Simulation summary

DFT (PBEsol) run on tetragonal W4CaC4 in I4/m, tetragonal finished: conventional cell volume (Z = 2) = 223.7 Å³
DFT (PBE) run on Heusler GaTiFe2 finished: conventional cell volume (16 atoms) = 198.1 Å³
DFT (LDA) run on trigonal Ag2SrSe2 in P-3m1, trigonal finished: conventional cell volume = 115.9 Å³, number of formula units Z = 1
DFT (r2SCAN) run on hexagonal Al2InC in P6_3/mmc, hexagonal finished: conventional cell volume (Z = 2) = 117.9 Å³
rVV10 run on hexagonal TaMoS4 in P-6m2, hexagonal finished: conventional cell volume (6 atoms) = 115.8 Å³
r2SCAN+U run on monoclinic CrMnF5 in C2/c, monoclinic finished: conventional cell volume = 362.0 Å³, number of atoms in the cell = 28, volume per atom = 12.93 Å³
Stillinger-Weber (force field) run on monoclinic ordered Cd0.75Hg0.25Se in Cm, monoclinic finished: conventional cell volume (16 atoms) = 444.8 Å³
DFT (r2SCAN) run on Li2MnSeS in I212121 finished: conventional cell volume (20 atoms) = 395.8 Å³